Computed values

SrCaSn6 in #187 by r²SCAN -> unscreened free-carrier plasma energy ħω_p 5.57 eV, minimum unscreened ħω_p over polarizations 3.91 eV, lowest-energy plasmon 12.58 eV, −Re(ε)/Im(ε) at a wavelength of 633 nm 0.62, solar energy absorption of an opaque layer 28 %, luminous transmittance of a 10 nm thick film 19 %
La2RhTe in #166 by r²SCAN+rVV10 -> EFG V_zz (La) -2.47 ×10²¹ V/m², EFG asymmetry parameter η at the La site 0.00, size of the La NMR quadrupolar coupling C_Q 12.3 MHz, maximum lanthanum nuclear quadrupole resonance (NQR) frequency 2.63 MHz, EFG V_zz (Rh) -3.85 ×10²¹ V/m², EFG asymmetry parameter η at the Rh site 0.00
Cd4Se3S in #31, F_{Se}, at (0.25, 0.33, 0.12) on the 4b Wyckoff position by r²SCAN+rVV10 with HSE06 band edges (remark: further charges may be stable) -> (+1/−1) defect level above the top of the valence band 1.69 eV, (+1/−1) defect level below the bottom of the conduction band 0.04 eV
La2AlTe in #63 by r²SCAN+rVV10 -> bulk elastic modulus 55 GPa
CdGeAsP in Cc by r²SCAN -> u_rms(As) along a at 298 K 0.095 Å, rms displacement of As along the b axis at 298 K 0.093 Å, square root of the c-axis mean-square displacement (MSD) of As at 298 K 0.106 Å, u_rms(P) along a at 298 K 0.095 Å, rms displacement of P along the b axis at 298 K 0.094 Å, square root of the c-axis mean-square displacement (MSD) of P at 298 K 0.092 Å
CdBeSe2 in #33 by r²SCAN -> highest electromechanical coupling k² in the thickness-shear mode 0.6 %, highest transverse thin-film piezoelectric coefficient e_31,f 0.17 C/m2, max. energy harvesting FoM 0.3 GPa
Cu2MnSe4 in #74 by r²SCAN -> C44 26.5 GPa, C55 27.4 GPa, C66 18.3 GPa
Hf3Ru in #71 by r²SCAN -> optical dielectric constant (real part, 633 nm) 2.7, imaginary part of the relative permittivity at 633 nm 23